r²SCAN run on PtCoCuS4 (space group Imma) finished: K_0 = 119 GPa